First-principles data

We ran PBEsol on the (10-10) surface of BaSr2Au6 (space group P6/mmm) (14.2 Å film) and found that its work function is 3.60 eV. When the Cr5B6(131) surface (space group Cmmm, no. 65) is calculated with r2SCAN, the work function is 5.02 eV.